Calculated properties

## Ta2Nb4GaAl3 (Immm, #71)
r2SCAN+rVV10 results
volume of the unit cell (40 atoms): 670.8 Å³
volume per atom: 16.77 Å³

## Y3RhO (Cmcm, #63)
r2SCAN results
volume of the unit cell (20 atoms): 406.2 Å³
volume per atom: 20.31 Å³

## Ge5C (I-4m2, #119)
PBEsol results
volume of the unit cell (Z = 2): 225.3 Å³

## Sr2AlOsO6 (Fm-3m, #225)
r2SCAN results
volume of the unit cell (Z = 4): 460.8 Å³

## Si2SeS3 (C2, #5)
SevenNet-l3i5+D3(BJ) (machine-learned potential) results
volume of the unit cell: 266.6 Å³
number of atoms in the cell: 12

## Al2B3N5 (I-4m2, #119)
SCAN results
volume of the unit cell: 150.5 Å³
number of atoms in the cell: 20
volume per atom: 7.525 Å³

## calcite-type chromium borate
r2SCAN results
volume of the unit cell (hexagonal axes): 259.2 Å³
number of atoms in the cell: 30

## SiGe (P3m1, #156)
PET-MAD-S 1.6 (machine-learned potential) results
volume of the unit cell: 171.1 Å³
number of formula units Z: 4

## Co5Al2Te3 (P-3m1, #164)
r2SCAN+rVV10 results
volume of the unit cell (Z = 8): 1302 Å³

## Mn3Fe3SnGe (P-6m2)
CHGNet 0.3.0 (machine-learned potential) results
volume of the unit cell (Z = 1): 102.7 Å³

## In2PAs (I-42d, #122)
PBEsol results
volume of the unit cell: 428.2 Å³
number of atoms in the cell: 16

## HgIn2Te4 (I-42m)
r2SCAN results
volume of the unit cell (14 atoms): 504.4 Å³

## CsSc3S4 (R-3m)
r2SCAN+rVV10 results
volume of the unit cell (hexagonal axes): 509.8 Å³
number of atoms in the cell: 24

## Na2Be2F7 (C2/m)
r2SCAN results
volume of the unit cell (Z = 2): 282.7 Å³

## FeSi (iron monosilicide) (Pm-3m, #221)
PBEsol results
volume of the unit cell (Z = 1): 20.35 Å³

## In2GaBBi2Sb2 (Pmm2, #25)
PBEsol results
volume of the unit cell (8 atoms): 239.0 Å³